Simulation summary

Ca2MnRe3O16 in Cm was studied in r2SCAN+rVV10, where its cell volume V equals 666.9 Å³ and its number of formula units Z equals 2.
Ni16CrSi7O32 in P-43m was studied in r2SCAN+U, where its cell volume V equals 527.5 Å³ and its number of atoms in the cell equals 56.
Within HSE06, Al3InN4 in Amm2 is found to have a cell volume V of 192.8 Å³ and a number of atoms in the cell of 16.
Within r2SCAN+rVV10, CsTlHgTe2 in P2/c is found to have a cell volume V of 388.3 Å³ and a number of atoms in the cell of 10.
Within r2SCAN+D4, XeF2 (xenon(II) fluoride) in I4/mmm is found to have a cell volume V (Z = 2) of 125.9 Å³.
CdAsP in I212121 was studied in HSEsol, where its cell volume V (Z = 4) equals 275.9 Å³ and its volume per atom equals 22.99 Å³.
Within r2SCAN, CsZnBr3 in C2/m is found to have a cell volume V (Z = 4) of 726.0 Å³.
wurtzite cadmium(II) oxide was studied in LDA, where its cell volume V equals 62.06 Å³ and its number of atoms in the cell equals 4.
Cd3ZnS4 in P-43m was studied in PBEsol, where its cell volume V equals 185.6 Å³ and its number of formula units Z equals 1.
Rh6AgGe3Sb in P-6m2 was studied in PBE, where its cell volume V (11 atoms) equals 176.6 Å³.
Within SevenNet-0 (machine-learned potential), Mg2Ta2Sc in I4/mmm is found to have a cell volume V of 199.3 Å³ and a number of atoms in the cell of 10.
Within r2SCAN, Zr2TaMo in P4mm is found to have a cell volume V (Z = 1) of 79.04 Å³ and a volume per atom of 19.76 Å³.
Within PBE, HfTiO4 (hafnium titanate) in Pmn21 is found to have a cell volume V (12 atoms) of 140.8 Å³ and a volume per atom of 11.74 Å³.
KBaGaTeO6 in F-43m was studied in r2SCAN, where its cell volume V (40 atoms) equals 497.6 Å³ and its volume per atom equals 12.44 Å³.
Within r2SCAN+rVV10, K8(BO3)2(O2) in C2/m is found to have a cell volume V of 634.3 Å³, a number of atoms in the cell of 36 and a volume per atom of 17.62 Å³.
Within r2SCAN, Li2MoSiN4 in I-4 is found to have a cell volume V of 180.6 Å³ and a number of atoms in the cell of 16.
Within r2SCAN, delta′-SrSiO3 in P21/c is found to have a cell volume V (40 atoms) of 546.0 Å³ and a volume per atom of 13.65 Å³.
Within HSE06, K2ZrPoO6 in Fm-3m is found to have a cell volume V of 553.3 Å³ and a number of atoms in the cell of 40.
Within r2SCAN, BaGa2O4 (barium gallate) in Fd-3m is found to have a cell volume V of 751.5 Å³ and a number of atoms in the cell of 56.
Within r2SCAN+D3(BJ), rock salt cadmium(II) selenide is found to have a cell volume V of 180.9 Å³ and a number of formula units Z of 4.
Np2S5 in P42/nmc was studied in PET-OMat-S (machine-learned potential), where its cell volume V equals 272.6 Å³ and its number of atoms in the cell equals 14.
Within r2SCAN-L, Hg3Se2Br2 in C2/m is found to have a cell volume V of 1704 Å³ and a number of formula units Z of 8.
Cs2Ag2ZrSe4 in C222 was studied in GAM, where its cell volume V equals 641.4 Å³ and its number of atoms in the cell equals 18.
Within PET-MAD-S 1.6 (machine-learned potential), MgHgSeTe in P3m1 is found to have a cell volume V of 126.2 Å³ and a number of formula units Z of 1.